Simulation summary

At the PET-OMat-S (machine-learned potential) level, CuInSn (R-3m, no. 166) shows a unit cell volume (hexagonal axes) of 400.0 Å³ and a number of formula units Z of 6.
According to r²SCAN+rVV10, BaCdS2 (Pnma, no. 62) has a unit cell volume (Z = 4) of 421.0 Å³.
According to DFT-PBEsol, Cu4ZnSn (F-43m) has a unit cell volume of 326.6 Å³ and a number of formula units Z of 4.
At the PET-OMat-S (machine-learned potential) level, Hf2V2C3N (Pmmm) shows a unit cell volume (8 atoms) of 86.97 Å³.
At the DFT (r2SCAN) level, NiMnS2 (R-3m) shows a unit cell volume (hexagonal axes, 12 atoms) of 185.9 Å³.
At the PET-OMat-S (machine-learned potential) level, Sr2CoAsO6 (I4/m) (remark: not the ground state) shows a unit cell volume of 235.0 Å³, a number of atoms in the cell of 20 and a volume per atom of 11.75 Å³.
At the PET-OMat-S+D3(BJ) (machine-learned potential) level, sodium metaniobate (NaNbO3) (Pna2_1, no. 33) shows a unit cell volume (Z = 4) of 241.8 Å³ and a volume per atom of 12.09 Å³.
According to MEAM (force field), Fe3CoMn2 (C2/m, no. 12) has a unit cell volume of 141.6 Å³, a number of atoms in the cell of 12 and a volume per atom of 11.80 Å³.
At the r²SCAN+U+rVV10 level, SrAg2NiCl8 (P2/m, no. 10) shows a unit cell volume (Z = 1) of 286.6 Å³.
At the DFT-PBE level, ilmenite-type LiAsO3 (R-3) shows a unit cell volume (hexagonal axes, Z = 6) of 300.0 Å³.
At the DFT (r2SCAN) level, Ba2PtIn7 (P-4m2, no. 115) shows a unit cell volume of 286.0 Å³, a number of formula units Z of 1 and a volume per atom of 28.60 Å³.
According to DFT (r2SCAN), LaNi6Si2 (Cmcm, no. 63) has a unit cell volume of 502.6 Å³ and a number of atoms in the cell of 36.